In1 Te1 in No. 12; r2SCAN+rVV10; density-of-states mass m_d* for holes: 1.1 mₑ; 300 K effective density of valence-band states N_V: 2.7e+19 cm^-3; E(VB) − E(VB−1): 0.05 eV
O7 Re2 in No. 19; r2SCAN+rVV10; density-of-states mass m_d* for holes: 12 mₑ; 300 K effective density of valence-band states N_V: 9.9e+20 cm^-3; E(VB) − E(VB−1): 0.00 eV